First-principles data

According to DFT-r2SCAN, BaSrO2 (P4/mmm) has a volume of the unit cell of 232.3 Å³ and a number of atoms in the cell of 12.

According to DFT-PBEsol, Pb3SnSe4 (P4/mmm) has a volume of the unit cell of 223.2 Å³ and a number of atoms in the cell of 8.

At the DFT-r2SCAN level, PbSi6C7 (I-4m2) shows a volume of the unit cell of 315.7 Å³ and a number of formula units Z of 2.

At the r²SCAN+rVV10 level, Ag2CdSnSeS3 (Pc) shows a volume of the unit cell (Z = 2) of 399.7 Å³.

At the DFT-r2SCAN level, WNa4O5 (P-1, triclinic) shows a volume of the unit cell (Z = 2) of 235.6 Å³.

According to DFT-PBEsol, Ca2Zn2SiGa (P-6m2, hexagonal) has a volume of the unit cell (6 atoms) of 122.2 Å³.

At the DFT-PBE level, NiAs2O6 (P-31m, trigonal) shows a volume of the unit cell of 91.54 Å³ and a number of formula units Z of 1.

According to DFT-PBEsol, NbTiN2 (I41/amd, tetragonal) has a volume of the unit cell of 158.8 Å³ and a number of formula units Z of 4.